Calculated properties

With r2SCAN, we obtain for AgIrF7 (silver iridium fluoride) in Imma a ρ of 4.80 g/cm³, a cohesive energy (E_coh) of 3.34 eV/atom and a DOS(E_F) of 0.60 per eV per atom.
With r²SCAN+rVV10, we obtain for the Sr-Mg-Sn compound SrMg2Sn2 in P4/nmm an average volume per atom of 27.6 Å3/atom.
Calculations on K2CoO3 (potassium cobalt oxide) in Imm2 with r²SCAN+U yield an E_form of -1.30 eV/atom.
Calculations on Li3AgO2 (lithium silver oxide) in Ibam with HSE06 yield a calculated E_g^dir of 3.23 eV.